DFT results

Na2PbOTe (P4/mmm); DFT-PBEsol; conventional cell volume: 108.6 Å³; number of atoms in the cell: 5
Bi2CaO6 (P-31m, #162); DFT-r2SCAN; conventional cell volume: 132.6 Å³; number of formula units Z: 1
TaZrSi (I4/mmm, #139); GAM; conventional cell volume (Z = 4): 209.8 Å³
beta-In2Se3 (R-3m); r²SCAN+rVV10; conventional cell volume (hexagonal axes): 413.0 Å³; number of formula units Z: 3
ordered In0.5Al0.5O (Pna21, #33); DFT-r2SCAN; conventional cell volume: 231.2 Å³; number of atoms in the cell: 16
PbSnOF2 (Pmmn); SevenNet-0 (machine-learned potential); conventional cell volume: 384.6 Å³; number of formula units Z: 4; volume per atom: 19.23 Å³
MgPdCu (P4mm); DFT-r2SCAN; conventional cell volume (6 atoms): 86.52 Å³
SnGeSe2 (Pm); PET-OMAD-S (machine-learned potential); conventional cell volume: 98.69 Å³; number of formula units Z: 1; volume per atom: 24.67 Å³
KNdS2 (R-3m); r²SCAN+rVV10; conventional cell volume (hexagonal axes): 329.3 Å³; number of formula units Z: 3; volume per atom: 27.44 Å³
ordered Cd0.5Zn0.5O (P-4m2, #115); PET-OMat-S (machine-learned potential); conventional cell volume: 58.19 Å³; number of atoms in the cell: 4
ZnCu2Sc (Fm-3m, #225); DFT-HSE06; conventional cell volume: 239.2 Å³; number of atoms in the cell: 16
ReCu3Ba4O12 (R-3m, #166); DFT-r2SCAN; conventional cell volume (hexagonal axes): 805.8 Å³; number of formula units Z: 3
SnBa2CsS4Cl (P21/c, #14); r²SCANh; conventional cell volume (Z = 4): 1129 Å³
In5CuSe8 (F-43m, #216); DFT-r2SCAN; conventional cell volume: 1430 Å³; number of atoms in the cell: 56
Rh7Zn (Fm-3m); DFT-r2SCAN; conventional cell volume: 437.1 Å³; number of atoms in the cell: 32
CuCo4Sc (F-43m, #216); DFT-r2SCAN; conventional cell volume (24 atoms): 304.3 Å³
Au2SrAs2 (I4/mmm, #139); DFT-PBEsol; conventional cell volume (Z = 2): 215.4 Å³; volume per atom: 21.54 Å³
fluorite-type Al2Pt (Fm-3m, #225); SCAN; conventional cell volume (12 atoms): 202.1 Å³
Tl2O3 (P21/m, #11); DFT-r2SCAN; conventional cell volume (20 atoms): 275.2 Å³; volume per atom: 13.76 Å³
HfSi3 (Cmcm, #63); DFT-r2SCAN; conventional cell volume (16 atoms): 258.2 Å³
ZrH3 (R3m, #160); DFT-r2SCAN; conventional cell volume (hexagonal axes, Z = 3): 95.52 Å³
MoTiV2O8 (Cmm2, #35); PET-OMat-S (machine-learned potential); conventional cell volume (24 atoms): 261.5 Å³
GeSi2N4 (P21/m, #11); DFT-PBE; conventional cell volume (14 atoms): 159.6 Å³; volume per atom: 11.40 Å³
InMo4GeC2 (P-6m2, #187); DFT-PBEsol; conventional cell volume (Z = 1): 109.6 Å³